Calculations on MgRh5 in No. 155 with PET-OMat-S (machine-learned potential) yield an elastic constant C44 of 58.49 GPa, a Poisson's ratio (Hill average) of 0.312, a longitudinal speed of sound in a polycrystal of 5.336 km/s, a transverse speed of sound in a polycrystal of 2.789 km/s and an elastic Debye temperature of 381.9 K. Calculations on Hf2CO in No. 129 with SevenNet-0 (machine-learned potential) yield an elastic constant C44 of 73.85 GPa, a Poisson's ratio (Hill average) of 0.296, a longitudinal speed of sound in a polycrystal of 4.975 km/s, a transverse speed of sound in a polycrystal of 2.677 km/s and an elastic Debye temperature of 387.6 K. Calculations on CdGd3O in No. 166 with SevenNet-0 (machine-learned potential) yield an elastic constant C44 of 30.85 GPa, a highest zone-centre vibration of the computed cell of 270.5 cm⁻¹, a Poisson's ratio (Hill average) of 0.322, a longitudinal speed of sound in a polycrystal of 3.420 km/s, a transverse speed of sound in a polycrystal of 1.754 km/s and an elastic Debye temperature of 205.8 K. Calculations on Y4AgZn in P4/mmm with MACE-MPA-0 (machine-learned potential) yield an elastic constant C44 of 31.51 GPa, a Poisson's ratio (Hill average) of 0.284, a longitudinal speed of sound in a polycrystal of 3.906 km/s, a transverse speed of sound in a polycrystal of 2.145 km/s and an elastic Debye temperature of 236.9 K. Calculations on Tl2PBi in No. 122 with PET-OMAD-S (machine-learned potential) yield an elastic constant C44 of 19.18 GPa, a Poisson's ratio (Hill average) of 0.344, a longitudinal speed of sound in a polycrystal of 2.622 km/s, a transverse speed of sound in a polycrystal of 1.279 km/s and an elastic Debye temperature of 133.4 K. With N12, we obtain for In2PSb in No. 160 an elastic constant C44 of 23.10 GPa, a Poisson's ratio (Hill average) of 0.286, a Vickers hardness (empirical estimate) of 3.836 GPa, a longitudinal speed of sound in a polycrystal of 3.979 km/s, a transverse speed of sound in a polycrystal of 2.178 km/s and an elastic Debye temperature of 233.6 K.